SrNb3S6 [P63/mcm] | r²SCAN | energy above hull: 0.0 meV/atom | cohesive energy: 5.48 eV/atom | states at Fermi level: 0.39 per eV per atom | unenhanced Sommerfeld coefficient: 9.1 mJ/(mol K²) | density: 4.16 g/cm³
CsAgF3 [I4/mmm, No. 139] | r²SCAN | energy above hull: 0.0 meV/atom | cohesive energy: 3.32 eV/atom | states at Fermi level: 0.17 per eV per atom | unenhanced Sommerfeld coefficient: 2.05 mJ/(mol K²) | density: 5.61 g/cm³
Co2Ni2In2BiSb [Pm] | PBEsol+DMFT | electronic heat capacity coefficient γ: 15.568 mJ/(mol K²)
CaMo2O4 [Fd-3m, No. 227] | r2SCAN+U | vibrational entropy (50 K): 8.4 J/(mol K) | vibrational entropy (100 K): 31.5 J/(mol K) | vibrational entropy (200 K): 86.1 J/(mol K) | vibrational entropy (298 K): 135.1 J/(mol K) | vibrational entropy (600 K): 241.5 J/(mol K) | vibrational entropy (1000 K): 326.9 J/(mol K)
B11 TiAu [P4/nmm], +3.38% shear strain between [110] and [001] | PBEsol+DMFT | electronic heat capacity coefficient γ: 2.978 mJ/(mol K²)
AgSb2TeSe3 [R-3m, No. 166] | r2SCAN+rVV10 | vibrational entropy (50 K): 72.1 J/(mol K) | vibrational entropy (100 K): 156.1 J/(mol K) | vibrational entropy (200 K): 263.9 J/(mol K) | vibrational entropy (298 K): 331.1 J/(mol K) | vibrational entropy (600 K): 451.5 J/(mol K) | vibrational entropy (1000 K): 540.4 J/(mol K)
HfRhPtZn [I-4m2] | PBEsol+DMFT | electronic heat capacity coefficient γ: 2.632 mJ/(mol K²)
Mn12Rh4N [P2/m, No. 10] | r²SCAN | energy above hull: 15 meV/atom | cohesive energy: 4.21 eV/atom | states at Fermi level: 0.44 per eV per atom | unenhanced Sommerfeld coefficient: 17.7 mJ/(mol K²) | density: 7.78 g/cm³
La3FeSn [Pm-3m, No. 221] | r²SCAN | energy above hull: 102 meV/atom | cohesive energy: 4.29 eV/atom | states at Fermi level: 0.45 per eV per atom | unenhanced Sommerfeld coefficient: 5.35 mJ/(mol K²) | density: 6.87 g/cm³ | formation energy with spin-orbit coupling: -0.342 eV/atom
GdAu [Cmcm, No. 63] | r²SCAN | energy above hull: 0.0 meV/atom | cohesive energy: 4.61 eV/atom | states at Fermi level: 0.62 per eV per atom | unenhanced Sommerfeld coefficient: 2.92 mJ/(mol K²) | density: 12.02 g/cm³ | formation energy with spin-orbit coupling: -0.917 eV/atom
amorphous 76SnO2·24SiO2 | r2SCAN+rVV10 (remark: a learned potential made the glass) | vibrational entropy at 300 K: 2.21 k_B per atom | zero-point energy: 77.1 meV/atom
Hf2Hg [I4/mmm, No. 139] | r²SCAN | vibrational entropy (50 K): 25.5 J/(mol K) | vibrational entropy (100 K): 61.8 J/(mol K) | vibrational entropy (200 K): 108.9 J/(mol K) | vibrational entropy (298 K): 137.7 J/(mol K) | vibrational entropy (600 K): 189.6 J/(mol K) | vibrational entropy (1000 K): 227.7 J/(mol K)